Simulation summary

compound; space group; theory; energy above hull [meV/atom]; cohesive energy [eV/atom]; states at Fermi level [per eV per atom]; unenhanced Sommerfeld coefficient [mJ/(mol K²)]; density [g/cm³]; formation energy with spin-orbit coupling [eV/atom]
monoclinic Mn₂Au₆In; C2/m; DFT (r2SCAN); 42; 3.49; 0.36; 7.65; 14.73; -0.233